- EuPt2Si2 (space group I4/mmm), 151Eu Mössbauer spectrum: r²SCAN Eu isomer shift relative to EuF3 -7.6 mm/s, Mössbauer quadrupole coupling of europium -5.06 mm/s, V_zz(Eu) -4.03 ×10²¹ V/m², quadrupole asymmetry parameter for europium 0.00
- EuPd2In7 (space group I4/mmm), 151Eu Mössbauer spectrum: r²SCAN Eu isomer shift relative to EuF3 -8.8 mm/s, Mössbauer quadrupole coupling of europium 2.50 mm/s, V_zz(Eu) 1.99 ×10²¹ V/m², quadrupole asymmetry parameter for europium 0.02
- EuPtSi (space group P213), 151Eu Mössbauer spectrum: r²SCAN Eu isomer shift relative to EuF3 -8.7 mm/s, Mössbauer quadrupole coupling of europium 0.97 mm/s, V_zz(Eu) 0.77 ×10²¹ V/m², quadrupole asymmetry parameter for europium 0.00
- Eu(NO3)(OH)2 (space group P21), 151Eu Mössbauer spectrum: r2SCAN+rVV10 Eu isomer shift relative to EuF3 1.4 mm/s